Calculations on SrNbO4 (space group P-1) with G0W0 from r2SCAN yield a computed band gap by G0W0 of 5.30 eV.
Calculations on Na2HgTe2 (space group Ibam) with G0W0 from r2SCAN yield a computed band gap by G0W0 of 1.57 eV.
Calculations on Zn2SnO4 (space group Pbam) with G0W0 from r2SCAN yield a computed band gap by G0W0 of 3.50 eV.
Calculations on MgSbF5 (space group P21/c) with G0W0 from r2SCAN yield a computed band gap by G0W0 of 7.64 eV.
Calculations on Lu3O3(OH)Se (space group R-3m) with G0W0 from r2SCAN yield a computed band gap by G0W0 of 3.67 eV.